DFT results

formula & space group & method & remark & result \\
\hline
intermetallic RhCuAg₄ & Pmmm, #47 & GGA-PBEsol & - & cell volume V (Z = 1) 91.55 Å³ \\
TlICl & P4/nmm & r2SCAN+rVV10 & - & cell volume (Z = 4) 437.8 Å³ \\
hafnium tantalum molybdenum silicide Hf₂TaMoSi₄ & Pmm2, #25 & SevenNet-l3i5 (machine-learned potential) & doubtful: it relaxed to a cell whose proportions differ from the given one's by over 8% & volume of the conventional unit cell 135.3 Å³; number of atoms in the cell 8; volume per atom 16.91 Å³ \\
intermetallic Mn₂CoSn₃ & Cmmm, #65 & r²SCAN & - & unit cell volume (Z = 2) 231.1 Å³ \\
potassium cerium copper sulfide K₂CeCu₂S₄ & C2/m, #12 & r²SCAN & - & cell volume V (Z = 2) 405.5 Å³; volume per atom 22.53 Å³ \\
K₂HgBrCl₃ & R3̄m, #166 & r2SCAN+rVV10 & - & unit cell volume (hexagonal axes) 1371 Å³; number of atoms in the cell 42 \\
Ga₂SnGeSe₂ & R3m, #160 & r2SCAN+rVV10 & - & conventional cell volume (hexagonal axes) 470.3 Å³; number of formula units Z 3; volume per atom 26.13 Å³ \\
intermetallic K₄AuTlSn₃ & Cc, #9 & r²SCAN & - & volume of the conventional unit cell 1369 Å³; number of atoms in the cell 36; volume per atom 38.04 Å³ \\
Cs₂(NH₂)F & Cm, #8 & r²SCAN & - & unit cell volume (12 atoms) 257.5 Å³; volume per atom 21.46 Å³ \\
RbZr₂NiIr₃PdAl₂As₂ & P3m1, #156 & r²SCAN & - & volume of the conventional unit cell 223.2 Å³; number of formula units Z 1 \\
ordered BCl₁.₅I₁.₅ & P6̄, #174 & rVV10 & - & unit cell volume (8 atoms) 267.2 Å³ \\
intermetallic Ag₃Sn₅ & Pmmm, #47 & AM05 & - & volume of the unit cell 181.9 Å³; number of formula units Z 1 \\
EuTl3 & P63/mmc & r²SCAN & - & cell volume 229.5 Å³; number of formula units Z 2 \\
calcium iodide (CaI₂) & P6̄2m, #189 & AM05 & - & volume of the unit cell (9 atoms) 305.6 Å³ \\
ordered Sc₀.₅Al₀.₅N & P4/nmm, #129 & MS-PBEl & - & unit cell volume 81.51 Å³; number of atoms in the cell 8 \\
KHSe & I4mm, #107 & r2SCAN+rVV10 & - & unit cell volume (Z = 2) 163.8 Å³ \\
ruthenium nickel silicide RuNi₇Si₄ & P3̄m1, #164 & GGA-PBE & - & volume of the unit cell 135.6 Å³; number of atoms in the cell 12 \\
manganese ruthenium germanide MnRu₄Ge₃ & I4/mmm, #139 & GGA-PBEsol & - & unit cell volume 212.5 Å³; number of formula units Z 2 \\
CuGa₃AsPTe₂ & I2₁2₁2₁, #24 & HSE & - & volume of the unit cell (Z = 4) 781.3 Å³ \\
Sr3RuO6 & P21/c & r²SCAN & - & unit-cell volume (Z = 2) 291.0 Å³ \\
ordered Ga₀.₄Al₀.₆P₀.₈As₀.₂ & Imm2, #44 & GGA-PBEsol & - & unit-cell volume (20 atoms) 415.6 Å³ \\
intermetallic Fe₇Co & Pmmm, #47 & rVV10 & - & conventional cell volume 92.46 Å³; number of formula units Z 1 \\
α-LiFeO2-type lithium indium oxide & - & r2SCAN+rVV10 & - & cell volume 171.8 Å³; number of formula units Z 4; volume per atom 10.74 Å³ \\
In2LuAlS6 & R3 & r²SCAN & - & cell volume (hexagonal axes) 638.9 Å³; number of atoms in the cell 30 \\